We ran r²SCAN+U shifted to the HSE06 gap on orthorhombic Ni1 O5 Ti2 (Cmcm) and found that its E_onset (direct absorption, α = 1/μm) is 3.36 eV, its theoretical absorption onset relative to the band gap is 0.03 eV, its E_onset (direct absorption, α = 10/μm) is 4.14 eV, its direct contribution to the absorption coefficient at 589 nm is 0.00 per μm and its ideal solar conversion efficiency of a 0.5 micron thick PV cell without phonon-assisted absorption is 1.8 %.

When rhombohedral magnesium sulfide (R3m) is calculated with DFT-r2SCAN, the rigidity modulus is 21.2 GPa, the Young modulus is 56.8 GPa, the Poisson's ratio is 0.34, the mass density is 2.06 g cm⁻³, the inverse volume compressibility is 59.9 GPa and the universal elastic anisotropy index is 0.29. In the lab, MgS (Fm-3m) shows a density of 2.68 g/cm³ (pycnometry) and a bulk modulus of 78.9 GPa.

We ran r²SCAN and r²SCAN+rVV10 on TlSbP2S6 (P21) and found that its ε∞ is 6.62, its ionic dielectric constant is 10.5, its real part of the refractive index is 2.57, its birefringence is 0.191, its sub-bandgap reflectance is 0.194 and its αe is 37.7 Å³ per formula unit.

When B6As(10-11) (R-3m)/MgO(100) (Fm-3m) is calculated with r²SCAN+rVV10, the work of separation (WoS) is 0.417 J/m^2, the shortest interfacial contact distance is 2.77 Å and the interface dipole Δ is 0.143 eV.

When tetragonal Co1 Cs1 Os1 P2 (I-4m2) is calculated with DFT-r2SCAN, the ΔHf is -0.57 eV/atom.

We ran r²SCAN+rVV10 on the (101) surface of SrSn2Se3 (Immm) (ending in half a plane of SrSe over SnSe, from the bulk band edges) and found that its CBM depth below vacuum is 2.95 eV.

We ran DFT-r2SCAN on trigonal Fr1 N1 O2 (P3_121) and found that its shortest N–O distance is 1.26 Å and its shortest Fr–O distance is 3.16 Å.

When triclinic Np1 O6 Te1 Tl1 (P1) is calculated with r²SCAN + SOC, the hole-band spin splitting is 210 meV and the spin splitting of the conduction band is 30 meV.